DFT results

* In₂Ga₄P₅As (space group No. 8): PET-OMAD-S+D3(BJ) (machine-learned potential) conventional cell volume 518.1 Å³, number of atoms in the cell 24
* BSe (space group No. 36): r2SCAN+rVV10 conventional cell volume 796.8 Å³, number of formula units Z 24
* Ni₅CuSi₄ (space group No. 123): r2SCAN conventional cell volume (Z = 1) 109.0 Å³
* C₁₄H₁₃CuN₅O₂ (space group No. 2): r2SCAN+rVV10 conventional cell volume (70 atoms) 652.4 Å³, volume per atom 9.320 Å³
* Mg2ScNbO6 (space group R3): PBE conventional cell volume (hexagonal axes) 339.3 Å³, number of atoms in the cell 30
* Ag₁₆Hg₇Ge₈NbO₃₂ (space group No. 1): r2SCAN conventional cell volume (Z = 1) 963.8 Å³
* B-Ta2O5 (space group C2/c): SevenNet-0 (machine-learned potential) conventional cell volume 348.1 Å³, number of formula units Z 4
* MgPb3Sn2S6 (space group P3m1): HSE06 conventional cell volume (12 atoms) 292.1 Å³